First-principles data

[r2SCANh] Y4NiMn3O12 (P-1): unit cell volume = 219.4 Å³, number of atoms in the cell = 20
[r²SCAN] Sn₂Ge₂As₃P (C2): unit cell volume = 396.8 Å³, number of formula units Z = 2, volume per atom = 24.80 Å³
[PBEsol] CuInF₄ (Cmmm): volume of the conventional unit cell (12 atoms) = 164.5 Å³, volume per atom = 13.71 Å³
[AM05] CdZnO₂ (P3m1): volume of the conventional unit cell (4 atoms) = 56.07 Å³
[PET-OMat-S+D3(BJ) (machine-learned potential)] CdZn₅O₆ (P3m1): unit cell volume (Z = 1) = 153.7 Å³
[r2SCAN+rVV10] Zn₃In₂S₆ (P3m1): unit cell volume = 234.2 Å³, number of atoms in the cell = 11, volume per atom = 21.29 Å³
[r2SCAN+U] V₂MoO₆ (Cm): cell volume V = 493.6 Å³, number of atoms in the cell = 36, volume per atom = 13.71 Å³
[r²SCAN] tetragonal ZrAl₃: volume of the conventional unit cell (16 atoms) = 275.2 Å³
[PBE] MgIrGa₂ (P4₂/mnm): volume of the conventional unit cell (Z = 4) = 297.9 Å³
[SCAN] Cd₃SeTe₂ (P3̄m1): unit cell volume (Z = 1) = 156.7 Å³
[WC] YInCO (P6₃mc): unit cell volume = 123.3 Å³, number of atoms in the cell = 8
[r²SCAN] TaNbC₂ (R3̄m): cell volume (hexagonal axes) = 134.2 Å³, number of formula units Z = 3
[r²SCAN] Tl₂WCl₆ (Fm3̄m): unit cell volume = 953.7 Å³, number of formula units Z = 4
[r²SCAN] CSi4 (Imm2): cell volume (20 atoms) = 311.1 Å³
[HSE06] ZrRuNiMg (F4̄3m): conventional cell volume (16 atoms) = 246.3 Å³
[HSE06+D3] C₁₀H₇F₂NO₃S (P1̄): volume of the conventional unit cell = 545.4 Å³, number of atoms in the cell = 48, volume per atom = 11.36 Å³